DFT results

1. triclinic Sm2Cu(SO4)2(TeO3)2 (No. 2): r2SCAN and HSE06 maximum polar LO phonon wavenumber 1251 cm⁻¹
2. triclinic Ca2AlTiSi2O9F (110) surface (No. 1), terminated by 2 O over 2 O and Ca2AlTiSi2OF, from the bulk band edges: r²SCAN surface ionisation energy 7.5 eV
3. orthorhombic SrAu2Al5 (No. 71): r²SCAN calculated bandgap 0.0 eV
4. monoclinic Li2ZnGeS4 (No. 7): r²SCAN elastic stiffness constant C46 -0.4 GPa
5. monoclinic BaCa2F8 (No. 12): r2SCAN + SOC spin splitting of the valence band 0.00 meV, valence-band linear Rashba/Dresselhaus spin-splitting coefficient 0.00 eV Å, spin-orbit-induced spin splitting in the conduction band 0.00 meV, conduction-band spin-splitting coefficient α 0.00 eV Å
6. rhombohedral NaInS2 (No. 166), conduction electrons: r2SCAN + SOC thermoelectric power at 900 K and a carrier density of 1e+18 cm⁻³ -634 uV/K, thermoelectric power at 900 K and a carrier density of 1e+19 cm⁻³ -436 uV/K, thermoelectric power at 900 K and a carrier density of 1e+20 cm⁻³ -244 uV/K, thermoelectric power at 900 K and a carrier density of 1e+21 cm⁻³ -93 uV/K
7. triclinic Na2HgPdF6 (No. 1): r²SCAN electron DOS effective mass 1.5 m_e, Nc at 300 K 4.7e+19 per cm³, energy separation between the two lowest conduction bands 0.53 eV, hole mass 13 m_e, density-of-states mass md* for holes 15 m_e, effective density of states in the valence band at 300 K 1.5e+21 per cm³
8. trigonal Cd4BeTe5 (No. 156): the study of doping limits (r2SCAN+rVV10, against HSE06's band edges) n-type Fermi-level limit below EC 0.63 eV
9. hexagonal SrCuSb (No. 194), point defect Cu_Sr: HSE06 charge-state transition level (0/-) referenced to the VBM 0.00 eV, charge-state transition level (0/-) under the CBM 0.40 eV
10. tetragonal TiNb2N (No. 129), constrained to the HfNb2N lattice: r²SCAN (remark: without LO-TO splitting) highest phonon wavenumber at q = 0 (without LO–TO splitting) 610 cm⁻¹
11. amorphous Si0.73Y0.22B0.05O1.86: r²SCAN (remark: a learned potential made the glass) low-frequency dielectric constant 5.919
12. SrBiGaO5 (C2/c), electrons: r2SCAN + SOC thermoelectric power at 900 K and a carrier density of 1e+18 cm⁻³ -518 uV/K, thermoelectric power at 900 K and a carrier density of 1e+19 cm⁻³ -322 uV/K, thermoelectric power at 900 K and a carrier density of 1e+20 cm⁻³ -146 uV/K